{"compound": "Nb3V", "space_group": "Fm-3m", "method": "DFT (PBEsol)", "volume of the conventional unit cell [Å³]": 262.5, "number of atoms in the cell": 16}
{"compound": "Ti3Mn2Ru", "space_group": "P4/mmm", "method": "r2SCAN meta-GGA", "remark": "doubtful", "unit cell volume [Å³]": 83.98, "number of formula units Z": 1}
{"compound": "Cd4(NO3)F7", "space_group": "Pcca", "method": "HSE06+D3", "unit cell volume [Å³]": 754.2, "number of formula units Z": 4}
{"compound": "strontium digallide (SrGa2)", "space_group": "P6/mmm", "method": "DFT (PBE)", "volume of the unit cell (Z = 1) [Å³]": 78.99}